Calculated properties

Calculations on Ba<sub>7</sub>ThTa<sub>15</sub>MoO<sub>48</sub> (space group No. 143) with r2SCAN yield an incompressibility of 84 GPa.

Calculations on the (011) surface of MgRh6Al5 (space group Immm) (ending in half a plane of Mg over Rh) with r2SCAN yield a displacement of surface magnesium atoms away from the middle of the slab of 0.07 angstrom.

Calculations on ordered Sr<sub>0.25</sub>Ca<sub>0.75</sub>Po (space group No. 221) (+0.5% biaxial strain in the (110) plane) with r2SCAN yield a reciprocal of the direction-averaged inverse hole effective mass of 0.272 m_0, a median energy of optical transitions of 4.786 eV, an E<sub>strained</sub> − E<sub>unstrained</sub> of 0.310 meV atom⁻¹ and an average in-plane stress (σ<sub>xx</sub> + σ<sub>yy</sub>)/2 (tensile > 0) of 0.339 GPa.

With r2SCAN, we obtain for Y<sub>2</sub>Ru<sub>2</sub>CP<sub>2</sub> (space group No. 12) a heat of formation of -1.0 eV per atom.

Calculations on In<sub>3</sub>Ga<sub>2</sub>Al<sub>2</sub>P<sub>7</sub> (space group No. 160) with PBEsol yield a lowest optical-branch frequency at the BZ center (negative for an imaginary mode) of 36.23 cm⁻¹.

With r2SCAN, we obtain for Nb<sub>2</sub>MoFe (space group No. 123) a resistivity–mean free path product along the worst axis of 8.46 ×10⁻¹⁶ Ω m² and a transport spin polarization of -25 %.

With r2SCAN+U, we obtain for SmNiO3 (space group Pnma) a heat of formation of -2.5 eV per atom.

With r2SCAN with HSE06 band edges, we obtain for an O vacancy in YZnAsO (space group No. 129) (remark: further charges may be stable) a FWHM at 300 K of the luminescence from hole capture by a centre of charge 0 of 0.40 eV.

Calculations on the (101) surface plane of Be<sub>2</sub>Si<sub>7</sub>S<sub>16</sub> (space group No. 121) with r2SCAN yield a γ<sub>surf</sub> of 0.1 J/m^2.

With r2SCAN, we obtain for Ag<sub>4</sub>Au<sub>5</sub>Sn (space group No. 123) an EFG tensor eigenvalue V<sub>zz</sub> for Sn of -7.11 ×10²¹ V/m² and a tin electric field gradient (EFG) asymmetry parameter of 0.00.

Calculations on CaCu<sub>2</sub>F<sub>8</sub> (space group No. 97) with HSE06 yield an optical dielectric constant of 2.45, a refr. index of 1.57, an optical anisotropy Δn of 0.078, a sub-gap reflectivity R of 0.049 and an electronic dipole polarizability of 11.3 Å³ per formula unit.

Calculations on Pmc21 ScAlN2(010) [wurtzite (10-10)] on Pn-3m Cu2O(110) with r2SCAN+rVV10 with HSE06 band edges yield a VBM of ScAlN<sub>2</sub> relative to Cu<sub>2</sub>O of -0.34 eV and a CBM of ScAlN<sub>2</sub> relative to Cu<sub>2</sub>O of 1.92 eV.

Calculations on a-Zr<sub>20.3</sub>Si<sub>13</sub>O<sub>66.7</sub> with r2SCAN+rVV10 (remark: a learned potential made the glass; this method failed its lab check; its conductivities tend to be low) yield a κ<sub>AF</sub>(300 K) of 0.848 W m⁻¹ K⁻¹ and a coefficient of thermal diffusivity at 300 K of 0.383 mm²/s.

With r2SCAN, we obtain for RhSbO<sub>4</sub> (space group No. 109) a static dielectric constant ε<sub>0</sub> of 12.

With r2SCAN with spin–orbit coupling, we obtain for free holes in BiInO<sub>2</sub> (space group No. 194) (remark: The undoped crystal's own electrons and holes change the coefficient by 10 μV/K or more up to 10²¹ per cm³ at 300 K, up to 10²¹ at 600 K and up to 10²¹ at 900 K, and the second set's often at heavier doping and lower temperature too. Those values, of which some even have their sign reversed, hang on the overlap, and on giving electrons and holes the same relaxation time. r2SCAN can close a real gap) a Seebeck coefficient (1e+18 cm⁻³ doping, 300 K) of 0 μV/K, a Seebeck coefficient (1e+19 cm⁻³ doping, 300 K) of 0 μV/K, a Seebeck coefficient (1e+20 cm⁻³ doping, 300 K) of 0 μV/K and a Seebeck coefficient (1e+21 cm⁻³ doping, 300 K) of -1 μV/K.

Calculations on Pr<sub>3</sub>EuAl<sub>4</sub>O<sub>12</sub> (space group No. 5) with r2SCAN yield an energy above the ground-state hull of 7 meV atom⁻¹, a theoretical density of 6.81 g/cc and a total magnetic moment without the Pr 4f contribution of 6 μB per formula unit.

Calculations on the (110) surface plane of La<sub>4</sub>CuZn (space group No. 123) (7.9 Å film) with WC (remark: doubtful: it includes the strain energy of another functional's geometry) yield a γ<sub>surf</sub> of 1.0 J/m^2.

With r2SCAN+rVV10 with HSE06 band edges, we obtain for a Cmcm VB(001)/I-42d ZnCN<sub>2</sub>(110) stack (remark: this method failed a lab check: a barrier's change between two metals on one substrate) an n-SBH of 2.57 eV and a p-SBH of 2.35 eV.

Calculations on Y<sub>3</sub>Pt<sub>2</sub>Ge<sub>3</sub> (space group No. 63) with r2SCAN yield a theoretical E<sub>gap</sub> with SO coupling of 0.00 eV.

With HSE06, we obtain for InPO<sub>4</sub> (space group No. 141) a theoretical bandgap of 5.1 eV. Experiment gives InPO4 (orthorhombic, Cmcm) a band gap of 4.5 eV.

With r2SCAN, we obtain for VIr<sub>2</sub>Zn<sub>2</sub> (space group No. 65) a normalized volume derivative of the magnetic moment, (V/M)(dM/dV) of 1.67 and a K of 170 GPa.

Calculations on FeRuPtGa (space group No. 216) with r2SCAN yield a perceptual lightness L* of 78, a CIELAB a* of 3, a CIELAB b* of -4 and a colour coordinate C* (CIELAB) of 5.

Calculations on CaAu<sub>2</sub>SnSe<sub>4</sub> (space group No. 23) with r2SCAN+rVV10 yield an EFG tensor eigenvalue V<sub>zz</sub> for Se of -27.1 ×10²¹ V/m² and a selenium electric field gradient (EFG) asymmetry parameter of 0.81.

With r2SCAN with the coupling to phonons, we obtain for Ti2NbC2N (space group Immm) (spin-orbit: if heavy) a r2SCAN electronic specific heat coefficient γ, including any spin-orbit correction of 6.13 mJ/(mol K²).